Computed values

Ag2F8RuTl in P2/m, No. 10 | DFT-r2SCAN | Ru–F nearest-neighbor distance: 1.89 Å | Ag–F nearest-neighbor distance: 2.26 Å | Tl–F nearest-neighbor distance: 2.65 Å
formic acid (CH2O2) in Pna21, No. 33 | r2SCAN+rVV10 | H–O nearest-neighbor distance: 1.03 Å | C–H nearest-neighbor distance: 1.09 Å | C–O nearest-neighbor distance: 1.23 Å
MoCoB in Pnma | DFT-r2SCAN | Co–B nearest-neighbor distance: 2.06 Å | Mo–B nearest-neighbor distance: 2.37 Å
PdSrZn2 in R3m, No. 160 | DFT-r2SCAN | Pd–Zn nearest-neighbor distance: 2.55 Å | shortest Zn–Zn distance: 2.61 Å | Sr–Zn nearest-neighbor distance: 3.07 Å
Ca2PtSi2 in C2/m, No. 12 | DFT-r2SCAN | shortest Si–Si distance: 2.43 Å | Pt–Si nearest-neighbor distance: 2.47 Å | Ca–Si nearest-neighbor distance: 3.02 Å
B8Ca2H2O15 in P-1, No. 2 | DFT-r2SCAN | H–O nearest-neighbor distance: 0.97 Å | B–O nearest-neighbor distance: 1.35 Å | Ca–O nearest-neighbor distance: 2.37 Å
CsRb2CrF6 in P-1 | r2SCAN+U | Cr–F nearest-neighbor distance: 1.92 Å | Rb–F nearest-neighbor distance: 2.79 Å | Cs–F nearest-neighbor distance: 2.84 Å
PaS6Sn2Tl3 in C2/m, No. 12 | r2SCAN+rVV10 | Pa–S nearest-neighbor distance: 2.65 Å | Sn–S nearest-neighbor distance: 2.85 Å | Tl–S nearest-neighbor distance: 3.15 Å
LuO7Si2Y in C2, No. 5 | DFT-r2SCAN | Si–O nearest-neighbor distance: 1.62 Å | Lu–O nearest-neighbor distance: 2.20 Å | Y–O nearest-neighbor distance: 2.24 Å
CuS3Ta in P21/m, No. 11 | r2SCAN+rVV10 | Cu–S nearest-neighbor distance: 2.23 Å | Ta–S nearest-neighbor distance: 2.26 Å
CoIr12Rh3 in P4/mmm, No. 123 | DFT-r2SCAN | Co–Ir nearest-neighbor distance: 2.68 Å | shortest Ir–Ir distance: 2.68 Å | Rh–Ir nearest-neighbor distance: 2.70 Å
BaHfOS2 in P4/mmm, No. 123 | DFT-r2SCAN | Hf–O nearest-neighbor distance: 2.03 Å | Hf–S nearest-neighbor distance: 2.56 Å | Ba–S nearest-neighbor distance: 3.27 Å
AgBr4Ni in P2/m, No. 10 | r2SCAN+U+rVV10 | Ni–Br nearest-neighbor distance: 2.56 Å | Ag–Br nearest-neighbor distance: 2.71 Å
FeO8OsSr4 in Cmmm, No. 65 | r2SCAN+U | Os–O nearest-neighbor distance: 1.93 Å | Fe–O nearest-neighbor distance: 1.99 Å | Sr–O nearest-neighbor distance: 2.42 Å
N2Sn2Sr3 in P21/m, No. 11 | r2SCAN+rVV10 | Sn–N nearest-neighbor distance: 2.10 Å | Sr–N nearest-neighbor distance: 2.49 Å | shortest Sn–Sn distance: 2.75 Å
orthorhombic FeGaO3 | r2SCAN+U | Ga–O nearest-neighbor distance: 1.82 Å | Fe–O nearest-neighbor distance: 1.88 Å
BaCoLa2 in R-3m, No. 166 | DFT-r2SCAN | La–Co nearest-neighbor distance: 2.78 Å | shortest Ba–Ba distance: 4.14 Å
GaIn2Sn in Fm-3m, No. 225 | DFT-r2SCAN | In–Ga nearest-neighbor distance: 3.19 Å | In–Sn nearest-neighbor distance: 3.19 Å
Th6Cd7 in Pbam | DFT-r2SCAN | shortest Cd–Cd distance: 2.95 Å | shortest Th–Th distance: 3.13 Å | Th–Cd nearest-neighbor distance: 3.33 Å
SrMgAu10 in Pmmm | DFT-r2SCAN | shortest Au–Au distance: 2.72 Å | Mg–Au nearest-neighbor distance: 2.87 Å | Sr–Au nearest-neighbor distance: 3.30 Å
Y2Rh3Ga5 in Ibam | DFT-r2SCAN | Rh–Ga nearest-neighbor distance: 2.44 Å | Y–Ga nearest-neighbor distance: 3.05 Å
Ga3Al2 in Fdd2 | DFT-r2SCAN | Ga–Al nearest-neighbor distance: 2.68 Å
F4Ra in R-3m, No. 166 | DFT-r2SCAN | shortest F–F distance: 1.61 Å | Ra–F nearest-neighbor distance: 2.76 Å
Cu2GeNiO4 in Fmm2, No. 42 | r2SCAN+U | Ge–O nearest-neighbor distance: 1.76 Å | Ni–O nearest-neighbor distance: 1.95 Å | Cu–O nearest-neighbor distance: 2.07 Å